Computed values

Compound & Symmetry & Theory & Conduction-band density-of-states effective mass [m_e] & Conduction-band effective DOS at 300 K [cm⁻³] & ΔE to next CB [eV] & m$_h$ [m_e] & DOS effective mass m*$_{DOS}$ (holes) [m_e] & N$_V$ (300 K) [cm⁻³] \\
\hline
potassium lead tribromide & No. 161 & r2SCAN+rVV10 & 2.6 & 1.1e+20 & 0.00 & 0.48 & 0.45 & 7.7e+18 \\
CaCePa2O8 & I-4m2 & r2SCAN & 11 & 9.5e+20 & 0.00 & 1.7 & 1.6 & 5e+19 \\